Calculated properties

rhombohedral YLuO$_{3}$ in R-3; HSE06; formation energy per atom: -3.67 eV atom⁻¹
orthorhombic BaTm$_{2}$S$_{4}$ in Pnma; r2SCAN+rVV10 (remark: 4f levels left out); E$_{hull}$: 0.0 meV per atom; calculated density: 5.82 g/cm³; vs observed: density 5.75 g/cm³ (CaFe2O4 type, X-ray density)
monoclinic tantalum dioxyfluoride (TaO$_{2}$F) in Cc; r2SCAN; position of the strongest infrared absorption band: 545 cm^-1; maximum IR mode intensity: 2092 km/mol; total intensity of the IR-active modes: 7779 km/mol; maximum polar LO phonon wavenumber: 1070 cm^-1
AlP/InAlP (81.25% In) heterojunction on GaAs(001); HSE06+SOC; CBO (In$_{0.8125}$Al$_{0.1875}$P relative to AlP): 0.394 eV; VBO (AlP relative to In$_{0.8125}$Al$_{0.1875}$P): -0.407 eV; computed band gap of AlP: 1.886 eV; computed band gap of In$_{0.8125}$Al$_{0.1875}$P: 1.874 eV
orthorhombic Cs$_{3}$ClF$_{6}$ in Immm; r2SCAN; mean Cs Bader volume: 35.7 Å3; mean Cl Bader volume: 16.6 Å3; mean F Bader volume: 16.7 Å3
tetragonal CsRbCa$_{2}$Sb$_{2}$ in P4mm; MS0; atomic volume: 43.2 Å3/atom
monoclinic barium aluminate (BaAl$_{2}$O$_{4}$) in C2, -3.6% uniaxial strain along [001], other dimensions held; PBEsol; uniaxial stress (tension positive): -5.323 GPa
triclinic HgZn$_{2}$In$_{2}$I$_{6}$ in P-1; r2SCAN+rVV10; 5d orbital population per Hg atom (occupied states): 10; mean energy of the filled mercury 5d states measured from the valence band edge: -5.77 eV; 3d orbital population per Zn atom (occupied states): 10; mean energy of the filled zinc 3d states measured from the valence band edge: -7.08 eV; 5s orbital population per In atom (occupied states): 1.9; mean energy of the filled indium 5s states measured from the valence band edge: -3.12 eV
K3Tm(PO4)2 in P21/m; r2SCAN; 2p orbital population per O atom (occupied states): 5.1; mean energy of the filled oxygen 2p states measured from the valence band edge: -2.41 eV
orthorhombic VIBr$_{3}$ in Pmn2$_{1}$; r2SCAN+U+rVV10; 300 K effective density of valence-band states N$_{V}$: 2e+20 per cm³; splitting between the top valence band and the next same-spin band: 0.00 eV; E$_{VBM}$ − E$_{VBM}$(opposite spin): 0.66 eV
cubic Ti$_{2}$MnCu in Fm-3m; r2SCAN; bulk modulus B$_{0}$: 172 GPa
rhombohedral InGa$_{3}$AlP$_{5}$ in R3m; r2SCAN (remark: doubtful); electron band mass: 0.32 m₀
monoclinic Cs$_{2}$NpSnS$_{4}$ in P2/m; r2SCAN+rVV10; formation energy per atom: -1.43 eV atom⁻¹
tetragonal Mg$_{3}$Pd$_{12}$Sb in P4/mmm; r2SCAN; resistivity–mean free path product along the worst axis: 20.1 ×10⁻¹⁶ Ω m²
Sb2AsSe2 in C2/m; r2SCAN+rVV10; atomic volume: 26.6 Å3/atom
orthorhombic BaSrPd$_{2}$In$_{4}$ in Amm2; r2SCAN; mean Ba Bader volume: 27.3 Å3; mean Sr Bader volume: 20.8 Å3; mean Pd Bader volume: 24.6 Å3; mean In Bader volume: 27.7 Å3
orthorhombic gallium(III) sulfide (Ga$_{2}$S$_{3}$) in Imm2, +1% biaxial strain in the (001) plane; PBEsol; lowest zone-centre optic mode frequency (negative when imaginary): 77.03 cm^-1
orthorhombic Bi(TeO$_{3}$)F in Pca2$_{1}$; r2SCAN; 44 component of the elastic stiffness tensor in Voigt notation: 9.1 GPa; 55 component of the elastic stiffness tensor in Voigt notation: 34.0 GPa; 66 component of the elastic stiffness tensor in Voigt notation: 20.3 GPa
monoclinic ScZr$_{2}$Te$_{4}$ in C2/m; r2SCAN+rVV10; electronic density of states at the Fermi level N(E$_{F}$): 0.46 per eV per atom
K3TlCe3S8 in R-3m; r2SCAN+rVV10; total magnetic moment per atom: 0.00 μB per atom
orthorhombic SrAl$_{2}$Se$_{4}$ in Cccm, Fe$_{Al}$ defect; HSE06; acceptor ionization energy (0/1-): 1.62 eV; (0/1-) level's depth below the conduction band minimum: 2.48 eV; (1-/2-) level relative to the valence band maximum: 3.89 eV; (1-/2-) level's depth below the conduction band minimum: 0.21 eV
tetragonal MgRh$_{4}$B$_{4}$ in P4$_{2}$/nmc; r2SCAN; formation energy per atom: -0.42 eV atom⁻¹
orthorhombic NbPdSi in Pnma; r2SCAN; Nb 4d PDOS at E$_{F}$ (states/eV/Nb atom): 0.99; Pd 4d PDOS at E$_{F}$ (states/eV/Pd atom): 0.36; Si 3p PDOS at E$_{F}$ (states/eV/Si atom): 0.22
monoclinic Rb$_{2}$USb$_{2}$S$_{6}$ in C2/m; HSE06; computed lowest direct bandgap: 2.22 eV